[HSEsol] HgZn₆O₇ (R3, #146): magnetic moment per formula unit = 0.00 μB